Computed values

| formula | symmetry | theory | result |
|---|---|---|---|
| PbFePtO₆ | P-3 | r²SCAN | spacing between the uppermost valence band and the next one of like spin 0.03 eV |
| Li₄PtRuO₆ | C2 | r²SCAN | spacing between the uppermost valence band and the next one of like spin 0.56 eV |
| NaMnBrCl₂ | Cmcm | r²SCAN+U | spacing between the uppermost valence band and the next one of like spin 0.02 eV |
| Tc(SO₄)₂ | C2/c | r²SCAN+rVV10 | spacing between the uppermost valence band and the next one of like spin 0.04 eV |
| orthorhombic lithium vanadyl phosphate | - | r²SCAN+U | spacing between the uppermost valence band and the next one of like spin 0.00 eV |
| MgCoTeO₆ | P-31c | r²SCAN+U | spacing between the uppermost valence band and the next one of like spin 0.00 eV |
| Mg₅NpN₅ | C2/m | r²SCAN | spacing between the uppermost valence band and the next one of like spin 1.19 eV |
| Gd₄Hf₃O₁₂ | P-1 | r²SCAN | spacing between the uppermost valence band and the next one of like spin 0.00 eV |
| FrMnHP₃O₁₀ | C2 | r²SCAN+U | spacing between the uppermost valence band and the next one of like spin 0.85 eV |
| Tl₂AgCrCl₆ | C2/m | r²SCAN+U+rVV10 | spacing between the uppermost valence band and the next one of like spin 0.00 eV |
| ZnNiCr₄O₈ | Cm | r²SCAN+U | spacing between the uppermost valence band and the next one of like spin 0.11 eV |
| K3TcO3 | Cmcm | r²SCAN | spacing between the uppermost valence band and the next one of like spin 0.17 eV |
| RbNa₂CrH₆ | Pnnm | r²SCAN | spacing between the uppermost valence band and the next one of like spin 0.00 eV; separation of the valence-band edges of the two spin channels 0.44 eV |
| Rb₂NaUCl₆ | P2₁/c | r²SCAN+U | spacing between the uppermost valence band and the next one of like spin 0.00 eV |
| TlCuF₃ | I4/mcm | r²SCAN | spacing between the uppermost valence band and the next one of like spin 0.00 eV |
| AgFeF4 | Pmna | r²SCAN+U | spacing between the uppermost valence band and the next one of like spin 0.05 eV |
| K₃FeAs₂ | Ibam | r²SCAN+rVV10 | spacing between the uppermost valence band and the next one of like spin 0.00 eV |
| Ca₃Cu₂O₅ | Immm | r²SCAN | spacing between the uppermost valence band and the next one of like spin 0.00 eV |
| Tl₂PdCr₂S₆ | C2/m | r²SCAN | spacing between the uppermost valence band and the next one of like spin 0.15 eV |
| Cs₄MnF₆ | R-3c | r²SCAN+U | spacing between the uppermost valence band and the next one of like spin 0.00 eV; separation of the valence-band edges of the two spin channels 2.45 eV |
| FrZnCmSe3 | Cmcm | r²SCAN+rVV10 | spacing between the uppermost valence band and the next one of like spin 0.00 eV |